Computed values

DFT (r2SCAN) run on LaAu5Ge2 (Immm) finished: average volume per atom = 20 Å3/atom
DFT (r2SCAN) run on Sc5O2 (C2/c), (510) surface finished: r2SCAN energy change on adsorption of NH3 without dissociation = -0.96 eV